Simulation summary

| Formula | Space group | measured | Functional | Mean linear thermal expansion at 300 K by r2SCAN [10⁻⁶/K] | Mean linear thermal expansion from 300 to 1000 K by r2SCAN [10⁻⁶/K] | Mean Grüneisen parameter at 300 K by r2SCAN | Thermal pressure coefficient at 300 K by r2SCAN [MPa/K] |
|---|---|---|---|---|---|---|---|
| beta-zirconium monosilicide | Cmcm, orthorhombic | ZrSi (phase not stated): linear thermal expansion coefficient 8.3 10⁻⁶/K | r²SCAN, quasi-harmonic to first order | 7.5 | 8.3 | 1.59 | 3.29 |